triclinic ZnMoO4 (zinc molybdate) (space group P-1), Cu_i defect by r2SCAN => Cu binding energy (one added atom) -1.97 eV, ΔV_rel(Cu_i) 8.4 Å3, change in total magnetization of the cell upon insertion of one Cu atom 1 μ_B
orthorhombic IrPtZnGa (space group Pmmm) by r2SCAN => absorption cross section per unit volume of a small sphere in water from 400 to 700 nm 16 μm²/μm³, absorption cross section per unit volume of a small sphere in water from 700 to 1350 nm 6.6 μm²/μm³
orthorhombic LaNiGe2(001) surface (space group Cmcm), outermost layer LaNiGe2, subsurface LaNiGe2 by r2SCAN => mean of the two principal surface stresses (tension positive) 2.3 N/m
tetragonal Li3Ba2HgSb4 (space group P-4m2) by r²SCAN+rVV10 => principal component of the electric field gradient at the barium site -2.81 ×10²¹ V/m², quadrupole asymmetry parameter for barium 0.82, magnitude of e²qQ/h at the Ba site 16.0 MHz, frequency of the uppermost Ba NQR line 8.87 MHz
monoclinic Ba3Cu2Au4 (space group C2/m) by r2SCAN => optical reflectivity R at 450 nm 42 %, optical reflectivity R at 550 nm 45 %, optical reflectivity R at 633 nm 50 %, optical reflectivity R at 650 nm 50 %
monoclinic Ba2Ru2Ge2N (space group C2/m) by r2SCAN => unscreened Drude ħω_p 3.10 eV, minimum principal-axis bare plasma energy ħω_p,min 1.86 eV, lowest volume plasmon energy Ep 11.84 eV, fraction of incident sunlight absorbed by an opaque specimen 54 %, luminous transmittance T_lum for a 10 nm thin film 39 %, spectral extent of optical hyperbolicity 0.00 eV
CaCrO3 (space group P-1) by r²SCAN+U => average QTAIM atomic volume of Ca 11.6 Å3, average QTAIM atomic volume of Cr 7.0 Å3, average QTAIM atomic volume of O 13.2 Å3
Sc3Se2S2 (space group C2/m) by r2SCAN => maximum phonon frequency 322 1/cm, average phonon frequency ⟨ω⟩ 199 1/cm, first-moment Debye temperature 382 K, maximum phonon gap width Δω_max 0 1/cm, zero-point energy (ZPE) 37.1 meV per atom, cv at 298 K 0.449 J/(g K)